Calculated properties

crystal	symmetry	case	functional	remark	result
monoclinic Ba2GeSe4	P2_1/m	p-type conduction	r²SCAN + spin-orbit coupling	-	maximum PF/τ at 300 K 8.7 ×10¹⁰ W/(m K² s); maximum PF/τ at 600 K 20 ×10¹⁰ W/(m K² s); maximum PF/τ at 900 K 28 ×10¹⁰ W/(m K² s)
tetragonal K4OBr2	I4/mmm	p-type conduction	HSE06 + spin-orbit coupling	-	maximum PF/τ at 300 K 26 ×10¹⁰ W/(m K² s); maximum PF/τ at 600 K 46 ×10¹⁰ W/(m K² s); maximum PF/τ at 900 K 56 ×10¹⁰ W/(m K² s)
SrZnSn	P63/mmc	holes	r²SCAN + spin-orbit coupling	The undoped crystal's own electrons and holes change the coefficient by 10 μV/K or more up to 10²⁰ per cm³ at 300 K, up to 10²⁰ at 600 K and up to 10²⁰ at 900 K, and the second set's often at heavier doping and lower temperature too. Those values, of which some even have their sign reversed, hang on the overlap, and on giving electrons and holes the same relaxation time. r2SCAN can close a real gap. HSE06 gives these bands no gap	maximum PF/τ at 300 K 2.0 ×10¹⁰ W/(m K² s); maximum PF/τ at 600 K 5.8 ×10¹⁰ W/(m K² s); maximum PF/τ at 900 K 13 ×10¹⁰ W/(m K² s)
orthorhombic lead(II) oxide	Pnma	n-type conduction	HSE06 + spin-orbit coupling	-	peak τ-scaled power factor σS²/τ at 300 K under the constraint abs(S) ≥ 100 μV K⁻¹ 9.2 ×10¹⁰ W/(m K² s)
Al2CTe	I-42d	electrons	HSE06 + spin-orbit coupling	-	maximum PF/τ at 300 K 2.4 ×10¹⁰ W/(m K² s); maximum PF/τ at 600 K 8.8 ×10¹⁰ W/(m K² s); maximum PF/τ at 900 K 20 ×10¹⁰ W/(m K² s)
Bi4Nb2O11	P-1	holes	r²SCAN + spin-orbit coupling	The holes are so heavy that they may hop rather than move in bands, which the calculation assumes	maximum PF/τ at 300 K 7.9 ×10¹⁰ W/(m K² s); maximum PF/τ at 600 K 10 ×10¹⁰ W/(m K² s); maximum PF/τ at 900 K 10 ×10¹⁰ W/(m K² s)
rock-salt silver fluoride	-	p-type conduction	r²SCAN + spin-orbit coupling	The undoped crystal's own electrons and holes change the coefficient by 10 μV/K or more up to 10²¹ per cm³ at 300 K, up to 10²¹ at 600 K and up to 10²¹ at 900 K, and the second set's often at heavier doping and lower temperature too. Those values hang on the overlap, and on giving electrons and holes the same relaxation time. r2SCAN can close a real gap. HSE06 gives these bands a gap of 1.31 eV	maximum PF/τ at 300 K 77 ×10¹⁰ W/(m K² s); maximum PF/τ at 600 K 82 ×10¹⁰ W/(m K² s); maximum PF/τ at 900 K 66 ×10¹⁰ W/(m K² s)
Al3BC	P63/mmc	electrons	HSE06 + spin-orbit coupling	-	maximum PF/τ at 300 K 8.4 ×10¹⁰ W/(m K² s); maximum PF/τ at 600 K 29 ×10¹⁰ W/(m K² s); maximum PF/τ at 900 K 60 ×10¹⁰ W/(m K² s)
monoclinic GaCuTeS	Cc	p-type conduction	HSE06 + spin-orbit coupling	-	maximum PF/τ at 300 K 9.1 ×10¹⁰ W/(m K² s); maximum PF/τ at 600 K 31 ×10¹⁰ W/(m K² s); maximum PF/τ at 900 K 54 ×10¹⁰ W/(m K² s)
hexagonal CuY3GeSe7	P6_3	p-type conduction	r²SCAN + spin-orbit coupling	-	maximum PF/τ at 300 K 4.2 ×10¹⁰ W/(m K² s); maximum PF/τ at 600 K 9.7 ×10¹⁰ W/(m K² s); maximum PF/τ at 900 K 12 ×10¹⁰ W/(m K² s)
orthorhombic GaAgTeSe	I2_12_12_1	n-type conduction	HSE06 + spin-orbit coupling	-	maximum PF/τ at 300 K 1.3 ×10¹⁰ W/(m K² s); maximum PF/τ at 600 K 3.5 ×10¹⁰ W/(m K² s); maximum PF/τ at 900 K 6.8 ×10¹⁰ W/(m K² s)
tetragonal AlAgSiTe4	I-4	n-type conduction	HSE06 + spin-orbit coupling	-	maximum PF/τ at 300 K 2.8 ×10¹⁰ W/(m K² s); maximum PF/τ at 600 K 10 ×10¹⁰ W/(m K² s); maximum PF/τ at 900 K 18 ×10¹⁰ W/(m K² s)
SrMg2P2	P-3m1	electrons	r²SCAN + spin-orbit coupling	-	maximum PF/τ at 300 K 16 ×10¹⁰ W/(m K² s); maximum PF/τ at 600 K 41 ×10¹⁰ W/(m K² s); maximum PF/τ at 900 K 69 ×10¹⁰ W/(m K² s)
CdZnTeSe	R3m	holes	r²SCAN + spin-orbit coupling	-	maximum PF/τ at 300 K 4.9 ×10¹⁰ W/(m K² s); maximum PF/τ at 600 K 15 ×10¹⁰ W/(m K² s); maximum PF/τ at 900 K 27 ×10¹⁰ W/(m K² s)
tetragonal ordered In0.5Ga0.5N	I-42d	n-type conduction	HSE06 + spin-orbit coupling	-	maximum PF/τ at 300 K 1.4 ×10¹⁰ W/(m K² s); maximum PF/τ at 600 K 3.9 ×10¹⁰ W/(m K² s); maximum PF/τ at 900 K 7.0 ×10¹⁰ W/(m K² s)
Sr4Ti3O10	I4/mmm	holes	r²SCAN + spin-orbit coupling	-	maximum PF/τ at 300 K 19 ×10¹⁰ W/(m K² s); maximum PF/τ at 600 K 34 ×10¹⁰ W/(m K² s); maximum PF/τ at 900 K 46 ×10¹⁰ W/(m K² s)